Computed values

Calculations on Rh3Fe2Si [R-3m, no. 166] with r2SCAN+DMFT at 600 K with a fixed double counting, paramagnetic yield a paramagnet's gap by DMFT of 0.0 eV, a largest instantaneous local moment along one axis by DMFT of 2.86 μB and a paramagnet's largest lasting local moment along one axis by DMFT of 2.65 μB.

With PBEsol+DMFT at 600 K with U = 4.1 eV and a fixed double counting, paramagnetic, we obtain for Hf2Ti5 [R-3m] (u: 4.1, double counting: fixed, bands: pbesol, kelvin: 600) a paramagnet's gap by DMFT of 0.0 eV, a mass enhancement by DMFT of 1.21, an electronic heat capacity coefficient γ by DMFT, per formula unit of 18.1 mJ/(mol K²), a paramagnet's largest lasting local moment along one axis by DMFT of 0.29 μB and a largest instantaneous local moment along one axis by DMFT of 1.71 μB.

With r2SCAN+DMFT at 600 K with a fixed double counting, paramagnetic, we obtain for Mn2VTaSb2 [P-4m2, no. 115] (double counting: fixed, bands: r2scan, kelvin: 600) a paramagnet's gap by DMFT of 0.0 eV, a paramagnet's largest lasting local moment along one axis by DMFT of 1.19 μB and a largest instantaneous local moment along one axis by DMFT of 2.19 μB.

Calculations on Sc3VCr2CH [Fd-3m] (double counting: fixed, bands: pbesol, kelvin: 600) with PBEsol+DMFT at 600 K with a fixed double counting, paramagnetic yield a paramagnet's gap by DMFT of 0.0 eV, a paramagnet's largest lasting local moment along one axis by DMFT of 3.07 μB and a largest instantaneous local moment along one axis by DMFT of 3.46 μB.